## CdKAs in P4/nmm
r²SCAN results
cooling rate of a hot electron by polar phonons: 0.375 eV/ps
time between a hot electron's emissions of polar phonons: 30.2 fs
mass of a hot electron: 0.134 mₑ
difference 1/ε∞ − 1/ε0 behind the cooling: 0.0557

## Rb2Se5 in C2/m
r2SCAN+rVV10 results
cooling rate of a hot electron by polar phonons: 1.182 eV/ps
time between a hot electron's emissions of polar phonons: 7.6 fs
mass of a hot electron: 0.721 mₑ
cooling rate of a hot hole by polar phonons: 0.873 eV/ps
time between a hot hole's emissions of polar phonons: 9.7 fs
mass of a hot hole: 0.594 mₑ